Simulation summary

We ran r2SCAN+rVV10 on PuCl4 (space group P2/c) and found that its mean Bader charge (Pu) is 2.24 e and its mean Bader charge (Cl) is -0.56 e.

We ran r2SCAN+rVV10 on Y6IrTe5 (space group C2/m) and found that its mean Bader basin volume (Y) is 16.9 Å³, its mean Bader basin volume (Ir) is 39.4 Å³ and its mean Bader basin volume (Te) is 41.8 Å³.

When Ca2In7Sn2 (space group C2/m, monoclinic) is calculated with DFT-r2SCAN, the plasma frequency is 4.85 eV, the rms Fermi velocity is 7.66 ×10⁵ m/s, the resistivity times mean free path is 17.3 ×10⁻¹⁶ Ω m², the lowest plasma frequency is 4.57 eV, the highest plasma frequency is 5.20 eV and the resistivity times mean free path along best axis is 15.2 ×10⁻¹⁶ Ω m².

We ran DFT-r2SCAN on Mn4Co4GeSi3 (space group Pm) and found that its shear modulus is 85 GPa and its Young's modulus is 218 GPa.

We ran r2SCAN+U on MoO8RbS2 (space group P-3, trigonal) and found that its electron mass (in the ab plane) is 6.0 m_e.

When Cr2O6Pt (space group Pnnm, orthorhombic) (evaluated at temperature T = 600 K) is calculated with r2SCAN+U, the lattice thermal conductivity is 12 W/(m K), the isotopically pure lattice thermal conductivity is 12 W/(m K), the lattice thermal conductivity in 100 nm grains is 7.4 W/(m K), the lattice thermal diffusivity is 3.3 mm²/s, the isochoric heat capacity is 3.62 MJ/(m³ K) and the heat capacity weighted anharmonic linewidth percent of frequency is 1.6.

When the neutral Sr_Ta defect in 6H-Ba3O9SrTa2 (vs. pure elements, 30 atoms/cell) is calculated with DFT (LDA) (remark: doubtful: it includes the strain energy of another functional's geometry), the formation energy is 8.93 eV.

We ran r2SCAN+rVV10 on K4Te4Zr (space group P42/nmc, tetragonal) and found that its mean on site force constant (K) is 23 N/m, its mean on site force constant (Zr) is 222 N/m and its mean on site force constant (Te) is 72 N/m.